Simulation summary

Q: What does DFT-r2SCAN give for Gd4FeO4Se4 [C2/m]?
A: The energy above hull is 86 meV/atom, the cohesive energy is 5.81 eV/atom, the states at Fermi level is 0.18 per eV per atom, the unenhanced Sommerfeld coefficient is 5.5 mJ/(mol K²) and the density is 6.87 g/cm³.

Q: What does DFT-r2SCAN give for RbCuMnS3 [P21/m]?
A: The energy above hull is 27 meV/atom, the cohesive energy is 3.66 eV/atom, the states at Fermi level is 0.31 per eV per atom, the unenhanced Sommerfeld coefficient is 4.32 mJ/(mol K²) and the density is 3.88 g/cm³.

Task: estimate the DFT-r2SCAN result for VCrMn2 [Fm-3m].
Answer: energy above hull 0.0 meV/atom, cohesive energy 3.80 eV/atom, states at Fermi level 0.29 per eV per atom, unenhanced Sommerfeld coefficient 2.76 mJ/(mol K²) and density 6.38 g/cm³

Q: What does DFT-r2SCAN give for Pt5AgP2 [Immm]?
A: The energy above hull is 86 meV/atom, the cohesive energy is 5.06 eV/atom, the states at Fermi level is 0.46 per eV per atom, the unenhanced Sommerfeld coefficient is 8.64 mJ/(mol K²), the density is 14.96 g/cm³ and the formation energy with spin-orbit coupling is -0.268 eV/atom.

Task: estimate the r2SCAN+rVV10 result for RbPaSe2 [R-3m].
Answer: energy above hull 33 meV/atom, cohesive energy 4.81 eV/atom, states at Fermi level 0.43 per eV per atom, unenhanced Sommerfeld coefficient 4.08 mJ/(mol K²), density 6.47 g/cm³ and formation energy with spin-orbit coupling -1.531 eV/atom

Q: What does DFT-r2SCAN give for Zr4C2SbP [P-6m2]?
A: The energy above hull is 72 meV/atom, the cohesive energy is 6.56 eV/atom, the states at Fermi level is 0.54 per eV per atom, the unenhanced Sommerfeld coefficient is 10.16 mJ/(mol K²), the density is 6.65 g/cm³ and the formation energy with spin-orbit coupling is -1.075 eV/atom.

Q: What does DFT-r2SCAN give for Y2NiZn3 [Pmm2]?
A: The energy above hull is 36 meV/atom, the cohesive energy is 3.29 eV/atom, the states at Fermi level is 0.70 per eV per atom, the unenhanced Sommerfeld coefficient is 9.84 mJ/(mol K²) and the density is 6.23 g/cm³.

Q: What does DFT-r2SCAN give for Ta4WC5 [R-3m]?
A: The energy above hull is 94 meV/atom, the cohesive energy is 8.28 eV/atom, the states at Fermi level is 0.35 per eV per atom, the unenhanced Sommerfeld coefficient is 8.3 mJ/(mol K²), the density is 14.67 g/cm³ and the formation energy with spin-orbit coupling is -0.477 eV/atom.

Q: What does DFT-r2SCAN give for Sr2AgZn [Fm-3m]?
A: The energy above hull is 65 meV/atom, the cohesive energy is 2.16 eV/atom, the states at Fermi level is 0.84 per eV per atom, the unenhanced Sommerfeld coefficient is 7.88 mJ/(mol K²) and the density is 4.90 g/cm³.

Q: What does DFT-r2SCAN give for WMnFeAl [F-43m]?
A: The energy above hull is 88 meV/atom, the cohesive energy is 4.95 eV/atom, the states at Fermi level is 0.09 per eV per atom, the unenhanced Sommerfeld coefficient is 0.80 mJ/(mol K²), the density is 10.85 g/cm³ and the formation energy with spin-orbit coupling is -0.080 eV/atom.

Q: What does r2SCAN+rVV10 give for Ba2RhBi6 [P-3m1]?
A: The energy above hull is 77 meV/atom, the cohesive energy is 3.38 eV/atom, the states at Fermi level is 0.45 per eV per atom, the unenhanced Sommerfeld coefficient is 9.54 mJ/(mol K²), the density is 9.58 g/cm³ and the formation energy with spin-orbit coupling is -0.553 eV/atom.

Task: estimate the DFT-r2SCAN result for Pt6Cu5Ge [Cmmm].
Answer: energy above hull 0.0 meV/atom, cohesive energy 5.04 eV/atom, states at Fermi level 0.36 per eV per atom, unenhanced Sommerfeld coefficient 10.2 mJ/(mol K²), density 15.85 g/cm³ and formation energy with spin-orbit coupling -0.229 eV/atom